r2SCAN with HSE06 band edges run on Hf2ON2 (P1), C on O's site, site 1a at 0.22 0.74 0.21 (remark: further charges may be stable) finished: FWHM at 300 K of the luminescence from electron capture by a centre of charge -1 = 0.49 eV
r2SCAN with HSE06 band edges run on α-Mg₂C₃, vacant C site, Wyckoff site 4g, x = 0.21, y = 0.88, z = 0 finished: FWHM at 300 K of the luminescence from electron capture by a centre of charge +1 = 0.51 eV